DFT results

baddeleyite (ZrO2), Zr_i center by r2SCAN with HSE06 band edges (remark: further charges may be stable) -> charge-state transition level (3+/4+) referenced to the VBM 2.81 eV, charge-state transition level (3+/4+) under the CBM 2.40 eV, charge-state transition level (2+/3+) referenced to the VBM 3.48 eV, charge-state transition level (2+/3+) under the CBM 1.73 eV, charge-state transition level (1+/2+) referenced to the VBM 3.93 eV, charge-state transition level (1+/2+) under the CBM 1.27 eV
NbHfO4 (I41md, no. 109) by r2SCAN -> spin-orbit-corrected cohesive energy E_coh 7.17 eV atom⁻¹
Al2Ba3P4 (Pnma, no. 62) by r2SCAN+rVV10 -> dν/dP of the highest-wavenumber mode 9.4 cm-1/GPa, mode gamma of the highest-energy phonon 1.01, minimum mode Grüneisen parameter for frequencies at or above 50 cm-1 0.29, incompressibility 47 GPa
YSrBaSbO6 (F-43m, no. 216) by r2SCAN -> largest purely electronic Pockels coefficient rel 0.07 pm/V, refractive index 1.953
BaB8 (P4/mmm, no. 123) by r2SCAN -> shear modulus G 114 GPa, Young's modulus 272 GPa
MgPd9In2 (P4/mmm) by r2SCAN -> ε2 at 0.5 eV excluding the intraband (Drude) term 85, ε2 at 0.75 eV excluding the intraband (Drude) term 43, ε2 at 1 eV excluding the intraband (Drude) term 26, ε2 at 1.25 eV excluding the intraband (Drude) term 19, ε2 at 1.5 eV excluding the intraband (Drude) term 24, ε2 at 2 eV excluding the intraband (Drude) term 25
TiW2Ru5B2 (P4/mbm) by r2SCAN -> total DOS at the Fermi energy calculated with SOC 0.32 per eV per atom, spin-orbit-corrected cohesive energy E_coh 6.63 eV atom⁻¹
AuTi4AsN2 (P-6m2, no. 187) by r2SCAN -> shear modulus G 85.8 GPa, Young's modulus 223 GPa, Poisson's ratio (μ) 0.30, mass density 7.79 g cm⁻³, B 188 GPa, universal elastic anisotropy index 0.04
N (P63/mmc, no. 194) by G0W0+BSE -> Eb^exc of the direct-exciton ground state 6.220 eV, excitation energy of the lowest-lying bright excitonic state 12.18 eV, refractive index at λ = 589 nm from the Bethe–Salpeter equation 1.290 [measured: N2 (solid): refractive index = 1.22 (4 K)]
Au2PdMn (I-4m2, no. 119) by r2SCAN -> Mn 3d PDOS per atom integrated over occupied states 5.4, normalized first moment of the occupied Mn 3d projected density of states about EF -3.35 eV, Pd 4d PDOS per atom integrated over occupied states 9.5, normalized first moment of the occupied Pd 4d projected density of states about EF -2.69 eV, Au 5d PDOS per atom integrated over occupied states 9.7, normalized first moment of the occupied Au 5d projected density of states about EF -4.73 eV
ZnAuCu2 (P4/mmm, no. 123) by r2SCAN -> ε2 at 3 eV excluding the intraband (Drude) term 11, ε2 at 5 eV excluding the intraband (Drude) term 4.9
IrNpCu2O8 (Cmmm, no. 65) by r2SCAN+U -> Cu 3d PDOS per atom integrated over occupied states 9.1, centroid of the occupied Cu 3d PDOS (E_VBM = 0) -3.85 eV, Np 6d PDOS per atom integrated over occupied states 1.6, centroid of the occupied Np 6d PDOS (E_VBM = 0) -4.70 eV, Np 5f PDOS per atom integrated over occupied states 3.7, centroid of the occupied Np 5f PDOS (E_VBM = 0) -1.99 eV